First-principles data

| formula | space group | theory | remark | result |
|---|---|---|---|---|
| Sc5Co4Ga intermetallic | P4/mmm | DFT (PBEsol) | other calculations of this phase find no net moment | magnetic moment per formula unit 0.87 μB |
| RbKCrCl4 | P21 | r2SCAN+rVV10 | - | M_tot 0.00 μB per formula unit |
| sodium copper selenide NaCuSe | P63/mmc | hybrid DFT (HSE06) | - | magnetic moment per formula unit 0.00 μB |
| AgGe2Te3 | Immm | r2SCAN+rVV10 | - | net moment per formula unit 0.00 μB |